First-principles data

formula; symmetry; method; remark; result
Mo1 Se4 W1; Pmma; PBE+D3(BJ); -; "unit cell volume 237.0 Å³; number of atoms in the cell 12; volume per atom 19.75 Å³"
Ag2 Au1 Co1; Pmm2; PET-OMat-S (machine-learned potential); -; conventional cell volume (4 atoms) 65.22 Å³
InAsSe3; Pnma; r2SCAN+rVV10; -; volume of the unit cell (20 atoms) 536.6 Å³
trigonal Te; -; MACE-MPA-0+D3(BJ) (machine-learned potential); doubtful: it relaxed to a cell whose proportions differ from the given one's by over 8%; "conventional cell volume 92.47 Å³; number of atoms in the cell 3"
Mg2Fe3Ga; R-3m; HSE; -; volume of the unit cell (hexagonal axes, Z = 3) 288.0 Å³
Cu1 Rh4 Zn5; P4/m; r²SCAN; -; volume of the unit cell (Z = 1) 131.6 Å³
Be1 S1 Se2 Zn2; Imm2; r²SCAN; -; conventional cell volume (12 atoms) 237.1 Å³
Mo1 Ru1; Pm-3m; revTPSS; -; "unit cell volume (2 atoms) 29.53 Å³; volume per atom 14.76 Å³"
cubic KZnF3; -; GGA-PBEsol; -; volume of the conventional unit cell (Z = 1) 66.84 Å³
Ca1 Lu1 Rh2; Cmmm; r²SCAN; -; "volume of the unit cell (8 atoms) 152.9 Å³; volume per atom 19.11 Å³"
Cl4 Ta1; C2/m; rev-vdW-DF2; -; cell volume (20 atoms) 482.8 Å³
F2 Na1 O2 Ru1; I-42m; r²SCAN; -; "volume of the unit cell 296.9 Å³; number of formula units Z 4"
Co2 P1; Fm-3m; PET-OMat-S (machine-learned potential); -; "volume of the conventional unit cell 137.0 Å³; number of atoms in the cell 12"
B2 Ru3 Yb1; P6/mmm; GGA-PBEsol; -; conventional cell volume (Z = 1) 76.89 Å³
BaSrMgWO6; F-43m; r²SCAN; -; "unit cell volume 516.3 Å³; number of formula units Z 4"
MnP-type FeP; -; r²SCAN; -; "conventional cell volume 90.68 Å³; number of atoms in the cell 8"